Calculated properties

Compound  Symmetry  System  Method  Remark  Heat of formation [eV/atom]  expt.
Cs2PbAt2Cl2  I4/mmm  -  r2SCAN+rVV10  -  -1.6  -
Be15Sn2Ge15N32  P1  -  r2SCANh  -  -0.6  -
Ta3Ga3B  Imm2  -  PET-OMAD-S (machine-learned potential)  -  -0.1  -
WNbV2C3  R3m  -  MS-PBEl  doubtful: it includes the strain energy of another functional's geometry  -0.3  -
Na3Bi2ScO6  C2/m  -  r2SCAN meta-GGA  -  -1.9  -
Mn2Ga3  P4/m  -  r2SCAN meta-GGA  -  -0.2  -
Ni3PdIn8  Pm-3m  -  MS-PBEl  -  -0.2  -
CdHgZn2S4  Cm  -  DFT (PBEsol)  -  -0.6  -
LaTiSbO6  P312  -  r2SCANh  -  -2.9  -
LaCeBr5  P21/m  -  r2SCAN+U  -  -2.2  -
Ge2Se3  P63/mmc  -  vdW-DF-cx  -  -0.2  -
BaNi(CO3)2  R-3m  -  r2SCAN+U  -  -2.0  -
La2Ni3AlSi4  P-4m2  -  r2SCAN meta-GGA  -  -0.8  -
VRuNi2  P4/mmm  -  DFT (PBEsol)  -  -0.2  -
K3ZnH5  I4/mcm  -  r2SCAN meta-GGA  -  -0.3  -
Ba2AgIrS4  C2/m  1/1 superlattice  PET-MAD-S 1.6 (machine-learned potential)  -  -1.2  -
CsZnSbBr6  P312  -  PET-OMat-S (machine-learned potential)  -  -1.1  -
Fe7Ga  I4/mmm  -  BLYP  doubtful: it includes the strain energy of another functional's geometry  0.0  -
GaAsO4 (gallium(III) arsenate)  I-4  ISPIN = 1  r2SCAN meta-GGA  -  -1.6  GaAsO4 (P3121): formation enthalpy = -240.6 kcal/mol (298 K)
Ba2Sr2SbBiO  Cm  2/2 superlattice  vdW-DF-cx  doubtful: it includes the strain energy of another functional's geometry  -1.7  -
Ca3NiGe3  C2/m  -  r2SCAN meta-GGA  -  -0.7  -
WN2 (tungsten dinitride)  Fd-3m  -  HSE06 hybrid DFT  -  -0.1  -
wurtzite cadmium(II) telluride  P63mc  -  r2SCAN meta-GGA  -  -0.6  CdTe (F-43m): formation enthalpy = -24.3 kcal/mol, or -0.5269 eV/atom (298 K)
C30H28Cl2N4O2Pt  P-1  -  r2SCAN+rVV10  -  -0.1  -
SrAg2Te2  I4/mmm  -  DFT-LDA  doubtful: it includes the strain energy of another functional's geometry  -0.6  -
Sc3Ru2Pt  P4/mmm  -  HSE06 hybrid DFT  -  -1.0  -
Ba3V4O13  C2/c  -  HSE06 hybrid DFT  -  -2.8  -
Mn2FeNbO6  R3  -  r2SCAN+U  -  -2.3  -
CaMnCl4  P2/m  atomically thin sheet, 1 ML  DFT-LDA  doubtful: it includes the strain energy of another functional's geometry  -1.9  -
TlHCl2  I4/mcm  -  r2SCAN+rVV10  -  -0.9  -
Pm6NiBr10  P-1  -  r2SCAN+rVV10  -  -1.8  -
CoB2O4  C2/c  -  DFT (PBEsol)  not the ground state  -2.0  -